the Cu-Al compound Cu$_4$Al$_3$ in R3, no. 146 was studied in EAM (force field), where its average volume per atom equals 14.2 Å^3/atom.

AuGeTe in P3m1 was studied in r²SCAN+rVV10, where its average volume per atom equals 22.4 Å^3/atom.

Within r2SCAN, Mg14AlBi in P-6m2 is found to have an average volume per atom of 22.5 Å^3/atom.

Within r2SCAN, PbSnSeTe in C2/m, no. 12 is found to have an average volume per atom of 30.9 Å^3/atom.